Formula  Space group  Functional  Remark  Result
MgZn$_4$CuO$_6$  P3m1, trigonal  RPBE  another spin order may be lower  total spin moment 0.52 μB per formula unit
Sr3Fe2Ge4O14  C2  PBE+U  -  M$_{tot}$ 0.00 μB per formula unit
manganese oxyhydroxide  Pmn2$_1$, orthorhombic  r2SCAN+U+rVV10  -  net moment 0.00 μB/formula unit
Y$_2$TiO$_3$(O$_2$)$_2$  P2$_1$2$_1$2$_1$, orthorhombic  r2SCAN+rVV10  -  total spin moment 0.00 μB/formula unit
Ba$_3$LaNb$_2$O$_9$  P$\bar{3}$m1, trigonal  r2SCAN meta-GGA  -  total spin moment per formula unit 0.34 μB
Nb$_4$V$_{12}$BeB$_9$  P4/mcc, tetragonal  r2SCAN meta-GGA  -  magnetic moment 0.00 μB per formula unit
KBiFe$_2$O$_5$  Cmc2$_1$, orthorhombic  HSE06+D3  -  net magnetic moment 0.00 μB per formula unit
CdTiVO4  Cm  r2SCAN meta-GGA  another spin order may be lower  total magnetic moment 3.00 μB/formula unit
Ni$_3$Pt  P4/mmm, tetragonal  r2SCAN meta-GGA  -  total magnetic moment 2.61 μB per formula unit
K$_2$FeH$_7$  Imm2, orthorhombic  r2SCAN meta-GGA  the magnetic order is undecided  magnetic moment 0.00 μB per formula unit
O3-type potassium chromite  -  r2SCAN+U  -  M$_{tot}$ 0.00 μB per formula unit
Hg$_{11}$Cd$_{12}$FeO$_{24}$  C2/m, monoclinic  r2SCANh  the magnetic order is undecided  magnetic moment per formula unit 4.00 μB
CoFe$_3$O$_6$  Pc, monoclinic  r2SCAN+U  -  total spin moment 0.00 μB/formula unit
ScMoB$_4$  Cmmm, orthorhombic  r2SCAN meta-GGA  -  total spin moment per formula unit 0.00 μB
Co8GeSi3  Pm  RPBE  another spin order may be lower  total magnetic moment 2.25 μB/formula unit
Pt$_2$InSb  P$\bar{3}$m1, trigonal  r2SCAN meta-GGA  -  net moment 0.00 μB/formula unit
CsK2SnBS5  P-1  r2SCAN+rVV10  -  net moment per formula unit 0.00 μB
Cs7Ag4  C2/m  r2SCAN meta-GGA  -  magnetic moment per formula unit 0.00 μB
SnGe3O6  R3  r2SCAN meta-GGA  -  M$_{tot}$ 0.00 μB per formula unit
NiPd  R$\bar{3}$m, rhombohedral  r2SCAN meta-GGA  -  total spin moment 1.2 μB per formula unit
TiTaNb  I4mm, tetragonal  GGA-PBE  -  magnetic moment 0.00 μB/formula unit
AlHCl$_2$  Immm, orthorhombic  r2SCAN+rVV10  -  magnetic moment 0.00 μB/formula unit
nevskite (bismuth monoselenide)  -  r2SCAN+rVV10  -  magnetic moment per formula unit 0.00 μB
KCaVO$_4$  Cc, monoclinic  HSE06 hybrid DFT  -  magnetic moment 0.00 μB/formula unit